First-principles data

crystal	symmetry	method	result
orthorhombic LaIrGe	Pnma, no. 62	r2SCAN meta-GGA	interband ε2 (0.5 eV) 63; interband ε2 (0.75 eV) 60; interband ε2 (1 eV) 49; interband ε2 (1.25 eV) 29; interband ε2 (1.5 eV) 17; interband ε2 (2 eV) 14
tetragonal CoPd5As	P4/mmm, no. 123	r2SCAN meta-GGA	interband ε2 (0.5 eV) 34; interband ε2 (0.75 eV) 34; interband ε2 (1 eV) 37; interband ε2 (1.25 eV) 41; interband ε2 (1.5 eV) 32; interband ε2 (2 eV) 25
monoclinic BaY2Ni4Ga2	C2/m, no. 12	r2SCAN meta-GGA	interband ε2 (3 eV) 10; interband ε2 (5 eV) 5.8
Nd3Pt4	R-3	r2SCAN meta-GGA	interband ε2 (3 eV) 15; interband ε2 (5 eV) 8.2